SrCaAl4O8 (Imm2), at 600 K / r²SCAN / upper cut-off frequency enclosing 50% of the integrated spectral thermal conductivity κ(ω): 91 cm-1 / upper cut-off frequency enclosing 90% of the integrated spectral thermal conductivity κ(ω): 680 cm-1
urusovite (CuAlO5As), for T = 600 K / r²SCAN / upper cut-off frequency enclosing 50% of the integrated spectral thermal conductivity κ(ω): 54 cm-1 / upper cut-off frequency enclosing 90% of the integrated spectral thermal conductivity κ(ω): 200 cm-1
Ta2Sr3Li6O11 (Pmma), for T = 300 K / r²SCAN / upper cut-off frequency enclosing 50% of the integrated spectral thermal conductivity κ(ω): 55 cm-1 / upper cut-off frequency enclosing 90% of the integrated spectral thermal conductivity κ(ω): 156 cm-1
FeGeF6 (P-1), for T = 600 K / r2SCAN+U / upper cut-off frequency enclosing 50% of the integrated spectral thermal conductivity κ(ω): 63 cm-1 / upper cut-off frequency enclosing 90% of the integrated spectral thermal conductivity κ(ω): 360 cm-1
CrScZnO4 (Imma), for T = 600 K / r2SCAN+U / upper cut-off frequency enclosing 50% of the integrated spectral thermal conductivity κ(ω): 70 cm-1 / upper cut-off frequency enclosing 90% of the integrated spectral thermal conductivity κ(ω): 217 cm-1
BaVS3 (barium vanadium sulfide) (Cc), for T = 600 K / r²SCAN / upper cut-off frequency enclosing 50% of the integrated spectral thermal conductivity κ(ω): 40 cm-1 / upper cut-off frequency enclosing 90% of the integrated spectral thermal conductivity κ(ω): 270 cm-1
RaTlIO6 (P312), for T = 300 K / r²SCAN / upper cut-off frequency enclosing 50% of the integrated spectral thermal conductivity κ(ω): 35 cm-1 / upper cut-off frequency enclosing 90% of the integrated spectral thermal conductivity κ(ω): 140 cm-1
YRbS4 (P4/nbm), for T = 600 K / r²SCAN / upper cut-off frequency enclosing 50% of the integrated spectral thermal conductivity κ(ω): 57 cm-1 / upper cut-off frequency enclosing 90% of the integrated spectral thermal conductivity κ(ω): 158 cm-1
Al2BiSe4 (P4/nnc), for T = 300 K / r2SCAN+rVV10 / upper cut-off frequency enclosing 50% of the integrated spectral thermal conductivity κ(ω): 28 cm-1 / upper cut-off frequency enclosing 90% of the integrated spectral thermal conductivity κ(ω): 144 cm-1
Ta2La2O7F2 (C2/m), for T = 600 K / r²SCAN / upper cut-off frequency enclosing 50% of the integrated spectral thermal conductivity κ(ω): 67 cm-1 / upper cut-off frequency enclosing 90% of the integrated spectral thermal conductivity κ(ω): 334 cm-1
WCa2N3 (P-1), for T = 600 K / r²SCAN / upper cut-off frequency enclosing 50% of the integrated spectral thermal conductivity κ(ω): 55 cm-1 / upper cut-off frequency enclosing 90% of the integrated spectral thermal conductivity κ(ω): 275 cm-1
NbO (Pm-3m), at 600 K / r²SCAN / upper cut-off frequency enclosing 50% of the integrated spectral thermal conductivity κ(ω): 155 cm-1 / upper cut-off frequency enclosing 90% of the integrated spectral thermal conductivity κ(ω): 250 cm-1